Calculated properties

Co1 Pd2 Te6 in No. 162 was studied in r2SCAN+rVV10, where its elastic modulus c11 equals 134 GPa, its elastic modulus c12 equals 54.4 GPa, its elastic modulus c13 equals 37.5 GPa, its elastic modulus c33 equals 69.9 GPa, its elastic modulus c44 equals 25.6 GPa and its elastic modulus c15 equals 9.5 GPa. Within r2SCAN+rVV10, Ge2 Na4 Te5 in No. 2 is found to have an elastic modulus c24 of 3.5 GPa, an elastic modulus c25 of -1.6 GPa, an elastic modulus c26 of -0.7 GPa, an elastic modulus c34 of -3.9 GPa, an elastic modulus c35 of 3.1 GPa and an elastic modulus c36 of -1.0 GPa. Ca2Ru2BP2 in C2/m was studied in r2SCAN meta-GGA, where its elastic modulus c11 equals 185 GPa, its elastic modulus c12 equals 65.6 GPa, its elastic modulus c13 equals 40.1 GPa, its elastic modulus c22 equals 198 GPa, its elastic modulus c23 equals 61.2 GPa and its elastic modulus c33 equals 136 GPa. Within r2SCAN meta-GGA, K4 Na2 O6 Te1 in No. 14 is found to have an elastic modulus c44 of 27.9 GPa, an elastic modulus c55 of 30.6 GPa, an elastic modulus c66 of 32.2 GPa, an elastic modulus c15 of 3.1 GPa, an elastic modulus c25 of -5.2 GPa and an elastic modulus c35 of 6.5 GPa. Fe1 Mg1 Rh2 in No. 123 was studied in r2SCAN meta-GGA, where its elastic modulus c11 equals 267 GPa, its elastic modulus c12 equals 126 GPa, its elastic modulus c13 equals 114 GPa, its elastic modulus c33 equals 224 GPa, its elastic modulus c44 equals 97.9 GPa and its elastic modulus c66 equals 98.0 GPa. Co1 Ni2 O6 Te1 in No. 146 was studied in r2SCAN+U, where its elastic modulus c11 equals 299 GPa, its elastic modulus c12 equals 140 GPa, its elastic modulus c13 equals 114 GPa, its elastic modulus c33 equals 262 GPa, its elastic modulus c44 equals 71.1 GPa and its elastic modulus c14 equals 7.8 GPa. As2 Cs1 In1 Mg1 in No. 12 was studied in r2SCAN+rVV10 (remark: elastically unstable), where its elastic modulus c11 equals 61.8 GPa, its elastic modulus c12 equals 13.3 GPa, its elastic modulus c13 equals 13.4 GPa, its elastic modulus c22 equals 67.2 GPa, its elastic modulus c23 equals 13.9 GPa and its elastic modulus c33 equals 48.5 GPa. Pd1 S3 Sn1 in No. 12 was studied in r2SCAN+rVV10, where its elastic modulus c11 equals 33.1 GPa, its elastic modulus c12 equals 11.0 GPa, its elastic modulus c13 equals 13.3 GPa, its elastic modulus c22 equals 144 GPa, its elastic modulus c23 equals 21.8 GPa and its elastic modulus c33 equals 39.6 GPa. AlTa3(PO4)6 in R3 was studied in r2SCAN meta-GGA, where its elastic modulus c15 equals 2.7 GPa. Within r2SCAN meta-GGA, Mn1 Ta2 V3 in No. 166 is found to have an elastic modulus c11 of 348 GPa, an elastic modulus c12 of 150 GPa, an elastic modulus c13 of 175 GPa, an elastic modulus c33 of 365 GPa, an elastic modulus c44 of 108 GPa and an elastic modulus c14 of 10.4 GPa. Within r2SCAN meta-GGA, As1 Rh1 S1 in No. 198 is found to have an elastic modulus c11 of 339 GPa, an elastic modulus c12 of 64.3 GPa and an elastic modulus c44 of 83.9 GPa. Ag1 Ba1 Nb1 S4 in No. 11 was studied in r2SCAN+rVV10, where its elastic modulus c44 equals 8.8 GPa, its elastic modulus c55 equals 21.5 GPa, its elastic modulus c66 equals 9.8 GPa, its elastic modulus c15 equals -11.8 GPa, its elastic modulus c25 equals -6.9 GPa and its elastic modulus c35 equals 12.4 GPa. Within r2SCAN+rVV10, Y5BiSb4 in R-3m is found to have an elastic modulus c11 of 115 GPa, an elastic modulus c12 of 32.4 GPa, an elastic modulus c13 of 46.6 GPa, an elastic modulus c33 of 101 GPa, an elastic modulus c44 of 55.4 GPa and an elastic modulus c14 of 19.8 GPa. Within r2SCAN meta-GGA, In3 Rh2 Zr2 in No. 12 is found to have an elastic modulus c44 of 63.5 GPa, an elastic modulus c55 of 54.0 GPa, an elastic modulus c66 of 54.8 GPa, an elastic modulus c15 of 1.0 GPa, an elastic modulus c25 of -11.2 GPa and an elastic modulus c35 of 17.6 GPa. Within r2SCAN meta-GGA, Mg2InGe in P21/m is found to have an elastic modulus c46 of -3.7 GPa. Hf3 Ni4 Si4 in No. 71 was studied in r2SCAN meta-GGA, where its elastic modulus c44 equals 117 GPa, its elastic modulus c55 equals 115 GPa and its elastic modulus c66 equals 143 GPa. Within r2SCAN+rVV10, AlTe (aluminum monotelluride) in No. 166 is found to have an elastic modulus c11 of 73.5 GPa, an elastic modulus c12 of 20.4 GPa, an elastic modulus c13 of 8.7 GPa, an elastic modulus c33 of 29.6 GPa, an elastic modulus c44 of 8.8 GPa and an elastic modulus c14 of 0.5 GPa. Within r2SCAN+rVV10, C10H12Cu2N10O2 in P21/c is found to have an elastic modulus c46 of -4.3 GPa.